First-principles data

Crystal, Space group, Method, Remark, Result
MgAl2C3, "P-3m1, trigonal", HSE06, -, total magnetic moment 0.00 μB/formula unit
CoNi2Cu2, "R-3m, rhombohedral", WC, other calculations of this phase find no net moment, total magnetic moment 2.70 μB per formula unit
FePd2Se2, "Ibam, orthorhombic", PBEsol, -, magnetic moment 0.00 μB/formula unit
K2SbO2(PO4), "Cmcm, orthorhombic", r2SCAN, -, net magnetic moment 0.00 μB per formula unit
K2GdScS4, "P2/m, monoclinic", r2SCAN, the magnetic order is undecided, net magnetic moment 7.00 μB per formula unit
Y4ZrSi, Pbcm, r2SCAN, the magnetic order is undecided, magnetic moment 0.00 μB per formula unit
Fe3NiP2, Amm2, r2SCAN, the magnetic order is undecided, total magnetic moment 5.13 μB/formula unit
Heusler TiCo2Sn, -, WC, -, net magnetic moment per f.u. 1.86 Bohr magnetons